With r2SCAN+U+rVV10, we obtain for K$_2$AgVCl$_6$ (I4/m) an effective hole mass parallel to the ab plane of 6.9 m_0 and a hole effective mass along c of 4.3 m_0.
Calculations on FrIn$_3$Cl$_8$ (P$\bar{3}$m1) with r2SCAN+rVV10 yield an effective hole mass parallel to the ab plane of 3.9 m_0.
Calculations on Sn$_2$Te$_5$ (C2/m) with r2SCAN+rVV10 yield a hole effective mass at 4° from the a axis of 0.044 m_0, a m$_h$ at 4° to the (001) plane normal of 0.48 m_0 and a hole effective mass along the b axis of 0.63 m_0.
Calculations on ScSbSe$_3$ (P2$_1$/m) with r2SCAN+rVV10 yield a hole effective mass at 29° from the a axis of 0.35 m_0, a m$_h$ at 29° to the (001) plane normal of 0.61 m_0 and a hole effective mass along the b axis of 1.1 m_0.